First-principles data

LuScNi4B4C2 (P4/mmm) by DFT-r2SCAN → volume of the unit cell (12 atoms) 122.5 Å³